Calculated properties

Task: estimate the r2SCAN+rVV10 result for Ti2OSe2 (space group P21/m).
Answer: volume of the conventional unit cell (Z = 2) 181.1 Å³

Q: What does SevenNet-l3i5 (machine-learned potential) give for Ru2CaSrO6 (space group I-42m)?
A: The cell volume V is 243.6 Å³ and the number of formula units Z is 2.

Q: What does PET-OMat-S (machine-learned potential) give for Co2PtPd (space group Pmmm)?
A: The unit cell volume (4 atoms) is 53.49 Å³ and the volume per atom is 13.37 Å³.

Task: estimate the r²SCAN result for In4Al2P2Sb3As (space group Pm).
Answer: unit cell volume (12 atoms) 344.0 Å³

Q: What does BLYP give for Ga3Pr3Ge2O10S3 (space group P-62c)?
A: The unit-cell volume is 701.8 Å³ and the number of atoms in the cell is 42.

Q: What does r2SCAN+rVV10 give for TlCs4Br5 (space group I4)?
A: The unit cell volume is 894.8 Å³ and the number of atoms in the cell is 20.

Q: What does WC give for ThCr2Si2-type Rh2BaAs2?
A: The unit cell volume is 209.6 Å³ and the number of atoms in the cell is 10.

Q: What does r²SCAN give for T2-phase Ta5GeB2?
A: The unit cell volume is 453.4 Å³ and the number of formula units Z is 4.

Task: estimate the HSE06 result for Os2PbO6 (space group P-31m).
Answer: volume of the conventional unit cell 126.6 Å³, number of formula units Z 1 and volume per atom 14.07 Å³

Task: estimate the SevenNet-0 (machine-learned potential) result for V3Lu2O8 (space group C2/m).
Answer: unit-cell volume (Z = 2) 313.6 Å³ and volume per atom 12.06 Å³

Task: estimate the PBEsol result for Ga3AlN3As (space group Cm).
Answer: unit cell volume 216.4 Å³ and number of formula units Z 2

Task: estimate the r²SCAN result for Fe2AgSbTe4 (space group Fmm2) (remark: not the ground state).
Answer: cell volume V (32 atoms) 1023 Å³ and volume per atom 31.96 Å³

Task: estimate the PBE result for Pt2NdB (space group P6222).
Answer: unit cell volume (12 atoms) 208.6 Å³

Task: estimate the r²SCAN result for Y3PSe2 (space group Immm).
Answer: cell volume 283.2 Å³ and number of formula units Z 2

Q: What does HSE06+D3 give for CdSr2Br6 (space group R-3m)?
A: The cell volume V (hexagonal axes) is 877.0 Å³ and the number of formula units Z is 3.

Task: estimate the r²SCAN result for CaPtAl3 (space group Pnma).
Answer: unit cell volume 386.6 Å³ and number of formula units Z 4

Task: estimate the r²SCAN result for VTi3MgLiN6 (space group C2).
Answer: volume of the unit cell (24 atoms) 223.2 Å³

Task: estimate the PBEsol result for brookite TiO2 (space group Pbca).
Answer: unit cell volume (Z = 8) 255.3 Å³

Q: What does r²SCAN give for Al2PN (space group I-42d)?
A: The unit cell volume (Z = 4) is 234.4 Å³.

Q: What does PET-OMat-S (machine-learned potential) give for WSnO5 (space group Amm2)?
A: The unit cell volume (14 atoms) is 203.9 Å³ and the volume per atom is 14.57 Å³.

Task: estimate the PBE result for beta-lead difluoride.
Answer: unit cell volume (12 atoms) 215.3 Å³

Q: What does r2SCAN+rVV10 give for Pu4Cs3Br12 (space group Immm)?
A: The unit cell volume (Z = 2) is 1526 Å³.

Q: What does PBEsol give for Ti5Si3 (space group P63/mcm)?
A: The volume of the unit cell (16 atoms) is 240.7 Å³.

Task: estimate the WC result for rock-salt InN (space group Fm-3m).
Answer: volume of the conventional unit cell (Z = 4) 102.7 Å³

Task: estimate the PBEsol result for L12 Ni3Fe (space group Pm-3m).
Answer: volume of the unit cell 42.38 Å³ and number of atoms in the cell 4

Task: estimate the HSE06+D3(BJ) result for C6H10N2O4 (space group Ibam).
Answer: cell volume V 700.9 Å³, number of formula units Z 4 and volume per atom 7.965 Å³

Task: estimate the r²SCAN result for KNO2 (space group Imm2).
Answer: volume of the conventional unit cell 146.5 Å³ and number of formula units Z 2

Task: estimate the PET-OMAD-S (machine-learned potential) result for Cd3BeS2Se2 (space group R3m).
Answer: cell volume V (hexagonal axes, 24 atoms) 566.6 Å³

Task: estimate the r²SCAN result for CrNiRbF6 (space group F-43m).
Answer: cell volume 493.2 Å³ and number of atoms in the cell 36

Task: estimate the PET-OMat-S (machine-learned potential) result for Ni2Ir7 (space group P-31m).
Answer: conventional cell volume (Z = 1) 124.6 Å³ and volume per atom 13.85 Å³

Task: estimate the PBE+D3(BJ) result for CdTeMoO6 (space group P-421m).
Answer: unit cell volume (Z = 2) 255.0 Å³

Task: estimate the SCAN result for hcp Sc (space group P63/mmc).
Answer: conventional cell volume (2 atoms) 49.74 Å³ and volume per atom 24.87 Å³